DFT results

| Compound | Space group | Theory | States at the Fermi level per eV per atom of its element (Ti 3d) | States at the Fermi level per eV per atom of its element (Co 3d) | States at the Fermi level per eV per atom of its element (Pt 5d) |
|---|---|---|---|---|---|
| MgTiCoPt | F-43m | r²SCAN | 0.59 | 0.18 | 0.14 |